Computed values

r2SCAN+rVV10 run on Na2TeCl5 in Cmcm, No. 63 finished: states at Fermi level with spin-orbit coupling = 0.07 per eV per atom
PET-MAD-S 1.6 (machine-learned potential) run on SnPtMg2 in P63/mmc, No. 194, (0001)-oriented surface, 12.6 Å thick film finished: surface energy = 1.08 J/m2
r2SCAN+rVV10 run on Sr2PdO3 (001)/CaF2 (110) junction finished: work of separation = 1.27 J/m², shortest distance across = 2.33 Å, interface dipole = -0.55 eV
r2SCAN meta-GGA run on Sn4PdNiCa2 in Amm2, No. 38 finished: reflectance (450 nm) = 51 %, reflectance (550 nm) = 51 %, reflectance (633 nm) = 52 %, reflectance (650 nm) = 51 %
rMS-RPBEl run on BiGdS3 in Cm, No. 8 finished: net magnetic moment = 1.40 μB/atom
HSE06 + SOC run on RuSi4P4 in P1, No. 1, conduction electrons finished: Seebeck coefficient at 300 K (doping 1e+18 per cm³) = -484 μV/K, Seebeck coefficient at 300 K (doping 1e+19 per cm³) = -291 μV/K, Seebeck coefficient at 300 K (doping 1e+20 per cm³) = -135 μV/K, Seebeck coefficient at 300 K (doping 1e+21 per cm³) = -53 μV/K
r2SCAN + SOC run on InSbTe3 in R3m, No. 160, conduction electrons (remark: The undoped crystal's own electrons and holes change the coefficient by 10 μV/K or more up to 10¹⁹ per cm³ at 300 K, up to 10²⁰ at 600 K and up to 10²⁰ at 900 K, and the second set's often at heavier doping and lower temperature too. Those values hang on the overlap, and on giving electrons and holes the same relaxation time. r2SCAN can close a real gap. HSE06 gives these bands a gap of 0.12 eV) finished: highest power factor over relaxation time (with a coefficient of at least 100 microvolt per K, 300 K) = 20 ×10¹⁰ W/(m K² s)
r2SCAN meta-GGA run on Al3CuCa3Ge2 in P-62m, No. 189 finished: field gradient Vzz (Ge) = -14.2 ×10²¹ V/m², field gradient's asymmetry (Ge) = 0.00, quadrupole coupling size (Ge) = 67.2 MHz, highest NQR line (Ge) = 11.2 MHz
SevenNet-0+D3(BJ) (machine-learned potential) run on Al3PAs2 in I-4m2, No. 119 finished: shear modulus (Hill average) = 32.98 GPa, Young's modulus (Hill average) = 87.30 GPa, elastic constant C11 = 131.9 GPa, elastic constant C12 = 46.33 GPa, elastic constant C13 = 67.59 GPa, elastic constant C33 = 114.9 GPa
r2SCAN+rVV10 run on amorphous Ti85Bi15 oxide (remark: a learned potential made the glass; this method failed its lab check; its conductivities tend to be low) finished: Allen-Feldman thermal conductivity at 300 K = 1.07 W/(m K), thermal diffusivity at 300 K = 0.415 mm²/s
r2SCAN meta-GGA run on amorphous zirconium-iridium (74 at.% Zr and 26 at.% Ir) (remark: a learned potential made the glass) finished: Kubo-Greenwood resistivity at 300 K = 161 μΩ cm
r2SCAN meta-GGA run on Ga2CaSi2 in P-3m1, No. 164 finished: plasma frequency = 2.65 eV, rms Fermi velocity = 6.13 ×10⁵ m/s, resistivity times mean free path = 45.3 ×10⁻¹⁶ Ω m², lowest plasma frequency = 2.31 eV, highest plasma frequency = 2.80 eV, resistivity times mean free path along best axis = 41.2 ×10⁻¹⁶ Ω m²
HSE06 hybrid DFT run on zincite (zinc(II) oxide), nitrogen substituting for oxygen paired with a zinc self-interstitial finished: net spin moment (charge +2) = 1 μB, net spin moment (charge +1) = 0 μB
r2SCAN meta-GGA run on CaLaPtCu in Amm2, (100) surface, ending in LaCu over CaPt finished: work function = 2.98 eV
HSE06 hybrid DFT run on InGaAl3Sb5 in P1 finished: calculated widest gap near the Fermi level = 1.305 eV, calculated gap between filled and empty levels = 1.305 eV
r2SCAN + SOC run on CoYSr2O6 in I4/mmm, No. 139 finished: orbital moments (spins along c, Co) = 0.020 μB, orbital moments (spins along a, Co) = 0.054 μB
r2SCAN + SOC run on Cu2BaO4 in I41/a, No. 88, hole-type charge carriers (remark: The undoped crystal's own electrons and holes change the coefficient by 10 μV/K or more up to 10¹⁸ per cm³ at 600 K and up to 10²⁰ at 900 K, and the second set's often at heavier doping and lower temperature too. Those values hang on the gap, and on giving electrons and holes the same relaxation time. r2SCAN usually makes a gap too narrow. HSE06 gives these bands a gap of 2.22 eV; The holes are so heavy that they may hop rather than move in bands, which the calculation assumes) finished: Seebeck coefficient at 600 K (doping 1e+18 per cm³) = 789 μV/K, Seebeck coefficient at 600 K (doping 1e+19 per cm³) = 700 μV/K, Seebeck coefficient at 600 K (doping 1e+20 per cm³) = 503 μV/K, Seebeck coefficient at 600 K (doping 1e+21 per cm³) = 304 μV/K
r2SCAN meta-GGA run on Cu2ZrSc3 in P4/mmm, No. 123 finished: shear modulus = 42.2 GPa, Young's modulus = 108 GPa, Poisson ratio = 0.28, density = 5.08 g/cm³, hydrostatic bulk modulus = 83.1 GPa, universal anisotropy index = 0.12
r2SCAN+U run on Mo2FeCsO8 in P-3, No. 147 finished: elastic constant (C15) = -0.7 GPa
HSE06 hybrid DFT run on Sc2GaN3 in P3m1, on the lattice of In2GaN3 finished: calculated smallest direct gap = 3.167 eV
HSE06 + SOC run on Tl2SiS3 in P-1, electrons finished: Seebeck coefficient at 600 K (doping 1e+18 per cm³) = -668 μV/K, Seebeck coefficient at 600 K (doping 1e+19 per cm³) = -470 μV/K, Seebeck coefficient at 600 K (doping 1e+20 per cm³) = -274 μV/K, Seebeck coefficient at 600 K (doping 1e+21 per cm³) = -92 μV/K
r2SCAN meta-GGA run on Ta2AlO6 in P42/mnm, No. 136 finished: bulk modulus = 258 GPa
r2SCAN+rVV10 run on C24H24MnN2O8 in P-1, No. 2 finished: energy above hull = 146 meV/atom, cohesive energy = 5.07 eV/atom, density = 1.70 g/cm³
r2SCAN+rVV10 run on melt-quenched amorphous germanium-tellurium-selenium (6 at.% Ge, 83 at.% Te and 11 at.% Se) (remark: a learned potential made the glass) finished: harmonic heat capacity (500 K) = 0.208 J/(g K), harmonic heat capacity (600 K) = 0.208 J/(g K)